tetrairon nitride (110)/lanthanum hafnate (110) junction by r2SCAN+rVV10 => shortest interfacial contact distance 1.96 angstrom, dipole-induced potential shift at the interface 1.51 eV
titanium aluminide (101)/tantalum phosphide (001) junction, lattice match 3 by r2SCAN+rVV10 => shortest interfacial contact distance 2.58 angstrom, Φ(TiAl) − Φ(TaP) -0.0621 eV